Computed values

[r2SCAN + spin-orbit coupling] HoLiGe (P-62m, #189), electron transport (remark: The undoped crystal's own electrons and holes change the coefficient by 10 μV/K or more up to 10²⁰ per cm³ at 300 K, up to 10²⁰ at 600 K and up to 10²⁰ at 900 K, and the second set's often at heavier doping and lower temperature too. Those values hang on the overlap, and on giving electrons and holes the same relaxation time. r2SCAN can close a real gap. In the DFT code and without spin-orbit coupling, HSE06 gives these bands no gap): Seebeck coefficient at 900 K and a carrier concentration of 1e+18 cm⁻³ = -26 μV K⁻¹, Seebeck coefficient at 900 K and a carrier concentration of 1e+19 cm⁻³ = -28 μV K⁻¹, Seebeck coefficient at 900 K and a carrier concentration of 1e+20 cm⁻³ = -47 μV K⁻¹, Seebeck coefficient at 900 K and a carrier concentration of 1e+21 cm⁻³ = -42 μV K⁻¹
[an estimate of Ce³⁺'s light (r2SCAN+U ΔSCF and a learned potential's force constants, scaled to measurement)] CaGeF6 (R-3, #148): est. Ce(III) 5d-to-4f transition energy in emission = 4.39 eV
[DFT-r2SCAN] TaIrB (Pmma): number of 5d electrons per tantalum atom in filled states = 3.9, occupied Ta 5d band center relative to the Fermi level = -3.92 eV, number of 5d electrons per iridium atom in filled states = 7.8, occupied Ir 5d band center relative to the Fermi level = -4.34 eV, number of 2p electrons per boron atom in filled states = 2.7, occupied B 2p band center relative to the Fermi level = -5.13 eV
[r2SCAN+rVV10] UNa5Se5 (C2/m, #12): DOS effective mass md* of the conduction band = 7.1 m_e, conduction band effective density of states Nc at 300 K = 4.8e+20 cm⁻³, energy separation to the next conduction band of the same spin = 0.03 eV, effective hole mass = 8.0 m_e, mdh* = 11 m_e, effective valence band density of states (300 K) = 8.6e+20 cm⁻³